DFT results

crystal  symmetry  theory  result
chalcopyrite CdGeAs2  I-42d  PBEsol  volume of the unit cell 399.5 Å³; number of formula units Z 4
MoSiGe  P3212, #153  r2SCAN  volume of the unit cell 127.3 Å³; number of atoms in the cell 9
Hf5RhRu4  P4/mmm, #123  PBEsol  volume of the unit cell 165.3 Å³; number of formula units Z 1; volume per atom 16.53 Å³
Mn3B2  P4/mbm, #127  PBE  volume of the unit cell (Z = 2) 87.60 Å³
Cu2GaSe3  Imm2  r2SCAN  volume of the unit cell (12 atoms) 255.1 Å³
Sc2Zn2CP2  P-6m2, #187  PET-MAD-S 1.6 (machine-learned potential)  volume of the unit cell (7 atoms) 118.6 Å³; volume per atom 16.94 Å³
Ta2S5  Cmmm  r2SCAN  volume of the unit cell 344.6 Å³; number of atoms in the cell 14
PtSi51  P1, #1  r2SCAN  volume of the unit cell 1046 Å³; number of atoms in the cell 52